Simulation summary

According to r2SCAN, Si3P2 (space group C2/m, no. 12) (temperature: 300) has a fractional four-phonon contribution to the inverse lifetime of heat-carrying phonons at 300 K from Boltzmann transport theory at the r2SCAN level of 6 % and a mean free path above which phonons carry half of the heat at 300 K (Boltzmann transport, r²SCAN) of 324.3 nm.